{"compound": "LaIn2AlS6", "space_group": "C2/c", "method": "r2SCAN+rVV10", "electrons per atom (filled shells, La 5d)": 1.6, "electrons per atom (filled shells, La 4f)": 0.2, "band centre from the valence band top (filled shells, La 4f) [eV]": -1.52, "electrons per atom (filled shells, In 5s)": 0.9, "band centre from the valence band top (filled shells, In 5s) [eV]": -6.29, "electrons per atom (filled shells, In 5p)": 1.5}
{"compound": "Ac2CoSi", "space_group": "R3m", "method": "r2SCAN+rVV10", "volume [Å³/atom]": 29.9}
{"compound": "tetragonal Ba2CoSi2O7", "method": "r2SCAN+U and HSE06", "largest shear thickness coupling k2 [%]": 0.1, "largest clamped film e31f [C/m²]": 0.09, "largest harvesting figure [GPa]": 0.1}
{"compound": "Ge33Se27Te40 glass", "method": "DFT-r2SCAN", "remark": "a learned potential made the glass", "static dielectric constant": 17.6}
{"compound": "YAu", "space_group": "P63/mmc", "method": "DFT-PBEsol", "density of states within about 0.2 eV of the Fermi level [states/eV per atom]": 0.627}
{"compound": "Si0.72B0.14Mg0.14O1.79 glass", "method": "DFT-r2SCAN", "remark": "a learned potential made the glass", "static dielectric constant": 4.621}
{"compound": "YPSe3S", "space_group": "P-1", "system": "self-trapped hole polaron", "method": "r2SCAN+rVV10", "trapping energy [eV]": 0.25, "level above valence band [eV]": 0.81, "distortion energy [eV]": 0.56}
{"compound": "BaCaMg2Ni", "space_group": "P4/mmm", "method": "DFT-r2SCAN", "log moment slope with log volume": 0.95, "hydrostatic bulk modulus [GPa]": 30.3}
{"compound": "Ga9Ge2SiBiAs5", "space_group": "C2", "method": "DFT-r2SCAN", "formation energy [eV/atom]": -0.16}
{"compound": "Mg6PtAg2", "space_group": "P-3m1", "system": "(10-10)-oriented surface, 16.2 Å film", "method": "DFT-PBEsol", "remark": "doubtful: the cells may differ in a second way, such as a distortion that only some of them made, so their differences needn't come from the stated change", "density of states within about 0.2 eV of the Fermi level [states/eV per atom]": 0.419}
{"compound": "Co4RhIr3", "space_group": "C2/m", "method": "r2SCAN + SOC", "magnetic anisotropy constant [MJ/m³]": 4.64, "magnetic anisotropy energy [meV per magnetic atom]": 0.73}
{"compound": "MnRhBi2Sb", "space_group": "Cmmm", "method": "r2SCAN+rVV10", "largest atomic moment [μB]": 4.18, "magnetisation [T]": 0.00, "size of the spin polarisation at Fermi level [%]": 0.00, "lead of parallel spins over the best other order [meV per magnetic atom]": -13}
{"compound": "gamma-Sr2GeSe4", "method": "r2SCAN and r2SCAN+rVV10", "largest Pockels coefficient [pm/V]": 4.58, "largest n3r [pm/V]": 59.3, "largest n3r over the permittivity along the field [pm/V]": 5.41}
{"compound": "FeCoSi", "space_group": "P-62m", "method": "PET-OMat-S (machine-learned potential)", "formation energy [eV/atom]": -0.37}
{"compound": "AgP15", "space_group": "P-1", "system": "(1-11)-oriented surface, outermost layer 3 P, subsurface 3 P and 3 P", "method": "r2SCAN+rVV10", "outer atoms move out from slab middle (P) [Å]": -0.04}
{"compound": "CaScPd2Al4", "space_group": "Amm2", "method": "DFT-r2SCAN", "interband ε2 (0.5 eV)": 67, "interband ε2 (0.75 eV)": 39, "interband ε2 (1 eV)": 27, "interband ε2 (1.25 eV)": 25, "interband ε2 (1.5 eV)": 19, "interband ε2 (2 eV)": 17}
{"compound": "Sr2CuF6", "space_group": "I4/mmm", "method": "DFT-HSE06", "sizes of the largest moments within atomic spheres (Cu) [μB]": 0.81}
{"compound": "ordered Hf0.5Ti0.5N", "space_group": "P63/mmc", "system": "spin-orbit: if heavy", "method": "the bands' velocities (r2SCAN, with PBEsol's spin-orbit correction)", "plasma energy in r2SCAN, with any correction for spin-orbit coupling [eV]": 3.34}
{"compound": "CaRh2GeSi", "space_group": "P4/nmm", "method": "DFT-r2SCAN", "interband ε2 (3 eV)": 8.8, "interband ε2 (5 eV)": 6.5}
{"compound": "V5Fe5Si6", "space_group": "Amm2", "method": "DFT-r2SCAN", "magnetisation [T]": 0.29, "spin polarisation at Fermi level [%]": -3}
{"compound": "monoclinic SrAl2O4", "system": "interstitial Al, in the growth that favours it most", "method": "r2SCAN with HSE06 band edges", "remark": "further charges may be stable", "formation energy with Fermi level in mid gap [eV]": -0.35}
{"compound": "NaAgPdF6", "space_group": "P-31c", "method": "DFT-r2SCAN", "hole mass (in the ab plane) [m_e]": 3.6, "hole mass (along c) [m_e]": 2.0}
{"compound": "AlSiCN", "space_group": "Pmn21", "method": "DFT-r2SCAN", "density [g/cm³]": 3.24, "energy above competing phases [meV/atom]": 53, "cohesive energy [eV/atom]": 6.08}
{"compound": "ordered CoSb0.25As0.75", "space_group": "Pm", "method": "DFT-r2SCAN", "bulk modulus [GPa]": 117}